DFT results

formula  space group  theory  stiffness matrix element C13 [GPa]  stiffness matrix element C33 [GPa]  stiffness matrix element C44 [GPa]  Poisson's ratio (Voigt–Reuss–Hill average)  polycrystalline longitudinal sound velocity [km/s]  S-wave velocity of the polycrystalline material [km/s]
MgBeZn2S4  #156  DFT-PBEsol  45.44  154.6  23.19  0.323  5.952  3.046